{"compound": "orthorhombic FrLiNd2O4", "space_group": "Cmcm, #63", "method": "r²SCAN", "ΔH_f [eV atom⁻¹]": -2.9}
{"compound": "CoNiCu", "space_group": "I4mm", "method": "r²SCAN", "ΔH_f [eV atom⁻¹]": 0.1}